1. NaSiB3 [R-3m]: r2SCAN+rVV10 net magnetic moment per formula unit 0.00 μB
2. Ti4Fe3Pd4Sn4 intermetallic [P-43m, #215]: r2SCAN (remark: the magnetic order is undecided) magnetic moment per formula unit 1.60 μB
3. Rh3O4 (rhodium oxide) [Fd-3m, #227]: revPBE magnetic moment per formula unit 0.00 μB
4. SrGaGe2 (strontium gallium germanide) [P-3m1, #164]: r2SCAN magnetic moment 0.00 μB per formula unit
5. BaZnPF [P4/nmm, #129]: r2SCAN total spin moment 0.00 μB/formula unit
6. K2Lu2SnO6 (potassium lutetium tin oxide) [Cmcm, #63]: r2SCAN magnetic moment 0.00 μB per formula unit
7. BaZnSbTe4 [Pc, #7]: r2SCAN total magnetic moment 0.00 μB per formula unit
8. EuWO4 (europium(II) tungstate) [I41/a, #88]: HSEsol net magnetic moment 7.00 μB per formula unit
9. Co3AgC (cobalt silver carbide) [Pm-3m, #221]: TASK (remark: another spin order may be lower) net moment 4.69 μB per formula unit
10. CoSbTe [P2/m]: r2SCAN net magnetic moment per formula unit 0.21 μB
11. Ba4Al2Hf2O11 (barium aluminum hafnium oxide) [R-3m, #166]: r2SCAN total spin moment 0.00 μB per formula unit
12. SrCuBiF (strontium copper bismuth fluoride) [P4/nmm, #129]: r2SCAN magnetic moment 0.00 μB/formula unit
13. Fe2CoNi intermetallic [P4/mmm, #123]: PBEsol magnetic moment per formula unit 6.38 μB
14. KNiZnGa4 intermetallic [P4/mmm, #123]: r2SCAN magnetic moment 0.00 μB per formula unit
15. Sr2Mg2Cd15 intermetallic [R-3m, #166]: r2SCAN total spin moment per formula unit 0.00 μB
16. Co4CrSiO8 [C2, #5]: PBE+U (remark: another spin order may be lower) magnetic moment 2.00 μB/formula unit
17. Sr3Zr2O7 (strontium zirconium oxide) [I4/mmm, #139]: r2SCAN+rVV10 total spin moment 0.00 μB/formula unit
18. Ti3O5 [Cmc21]: r2SCAN+U net magnetic moment 0.00 μB/formula unit
19. Li6Al intermetallic [R-3m, #166]: r2SCAN total magnetic moment 0.00 μB per formula unit
20. KLaSi (potassium lanthanum silicide) [P-1, #2]: r2SCAN total spin moment 0.02 μB per formula unit
21. Cs3Co2O5 [C2/m]: r2SCAN net moment per formula unit 0.00 μB
22. Na2Cu2WO6 (sodium copper tungsten oxide) [C2/m, #12]: r2SCAN+rVV10 total magnetic moment per formula unit 0.00 μB
23. CoGe (cobalt monogermanide) [Pm-3m, #221]: PBE net magnetic moment 0.77 μB per formula unit
24. AgCu2SbS4 [I-42m, #121]: r2SCAN magnetic moment 0.00 μB per formula unit